First-principles data

AuVS2 in R-3m by DFT (r2SCAN) -> Debye temperature from elastic wave velocities 328.9 K
rhombohedral CaMgTi2O6 in R3, #146 by PET-OMAD-S (machine-learned potential) -> isotropic aggregate V_S 4.517 km/s, Debye temperature from elastic wave velocities 674.2 K
rhombohedral K7CaGd2B15O30 in R32, #155 by DFT (r2SCAN) -> effective DOS N_v (T = 300 K) 4.3e+20 cm^-3, spacing between the uppermost valence band and the next one of like spin 0.01 eV, separation of the valence-band edges of the two spin channels 0.11 eV
MgMo2O7 in P21 by DFT (r2SCAN) (remark: has imaginary modes; without LO-TO splitting) -> highest-frequency Γ mode without LO–TO splitting 1010 cm^-1
monoclinic BaZn3Ga2 in C2/m, #12 by DFT (r2SCAN) -> electric field gradient V_zz at Ba 11.4 ×10²¹ V/m², EFG asymmetry (Ba) 0.32, absolute value of eQV_zz/h at the barium nucleus 64.9 MHz, Ba NQR frequency ν_NQR (highest line) 33.0 MHz
orthorhombic Zr2NiPt in Amm2, #38 by DFT (r2SCAN) -> electronic DOS at the Fermi energy 0.46 per eV per atom
glassy tin-germanium-antimony-selenium (5 at.% Sn, 22 at.% Ge, 14 at.% Sb and 59 at.% Se) by r²SCAN+rVV10 (remark: a learned potential made the glass) -> harmonic phonon specific heat at 500 K 0.287 J g⁻¹ K⁻¹, harmonic phonon specific heat at 600 K 0.288 J g⁻¹ K⁻¹
monoclinic Li4HfIrO6 in C2, #5 by r²SCAN shifted to the HSE06 gap -> theoretical offset of the absorption onset above the band gap 0.14 eV, E_onset (direct absorption, α = 10/μm) 2.54 eV, absorption coefficient at 589 nm from direct transitions 4.9 per μm, ideal solar cell efficiency for a 0.5 μm thick absorber with direct absorption only 21.1 %
monoclinic FrGdW2O8 in C2/c, #15 by r²SCAN+U -> electron effective mass m* 3.40 m0
NdBi2O4Cl in P4/mmm by hybrid DFT (HSE06) (remark: 4f levels left out) -> theoretical energy band gap 2.28 eV
Ni8GeSi2 in Immm by DFT (r2SCAN) -> electron occupation of the 3p subshell per silicon atom 3.2, band center ε_3p − E_F of occupied Si states -4.82 eV
orthorhombic Sr2AuSi3 in Fmmm, #69 by DFT (r2SCAN) -> average interband contribution to Im(ε) in the 800–2500 nm range 15
cubic V4SiTe8 in F-43m, #216 by PET-OMat-S (machine-learned potential) -> formation energy -0.29 eV atom⁻¹
BeAl2O4 (101) (Pnma)/4H SiC (11-20) heterojunction by r²SCAN+rVV10 with HSE06 band edges -> barrier height for holes going from BeAl2O4 to SiC -2.00 eV, barrier height for electrons going from SiC to BeAl2O4 3.26 eV
huntite-type NdGa3(BO3)4, substitutional Be impurity at the B site, site 9e at 0.44 0 0.5 by r²SCAN with HSE06 band edges (remark: further charges may be stable) -> full width at half maximum of the emission band at 300 K for electron capture at charge 0 0.76 eV
orthorhombic Sc3Ni4Si4 in Immm, #71 by DFT (r2SCAN) -> reflectance at 450 nm 47 %, reflectance at 550 nm 51 %, reflectance at 633 nm 50 %, reflectance at 650 nm 50 %
Li2CeYF8 in I-4 by r²SCAN+U -> ⟨q_Bader⟩(Li) 0.92 e, ⟨q_Bader⟩(Ce) 2.36 e, ⟨q_Bader⟩(Y) 2.41 e, ⟨q_Bader⟩(F) -0.83 e
rhombohedral MgMnIn4S8 in R3m, #160 by AM05 (remark: not the ground state) -> largest atomic spin magnetic moment 4.326 Bohr magnetons
orthorhombic YZn3 in Pnma, #62 by DFT (r2SCAN) -> abs. cross section per particle volume (small sphere in water, 400–700 nm) 14 μm²/μm³, abs. cross section per particle volume (small sphere in water, 700–1350 nm) 4.9 μm²/μm³
rhombohedral BiRu3IrTe3Se4 in R3, #146 by optB86b-vdW -> volume per atom 20.3 Å^3/atom
cubic Mn in Im-3m, #229 by DFT (r2SCAN) -> compression modulus 80 GPa; vs expt.: Mn (α, I-43m): bulk modulus = 120 GPa
trigonal TaSi2C3 in P3m1, #156 by PET-OMAD-S (machine-learned potential) -> volume per atom 11.6 Å^3/atom
reidite (ZrSiO4) in I41/a by DFT (r2SCAN) -> C16 28.5 GPa
monoclinic Tl3La2PuS6 in C2/m, #12 by r²SCAN+rVV10 -> distance to the convex hull 9 meV atom⁻¹, cohesion energy 4.80 eV atom⁻¹, crystallographic density D_x 6.52 g/cc, formation energy with SOC -1.618 eV atom⁻¹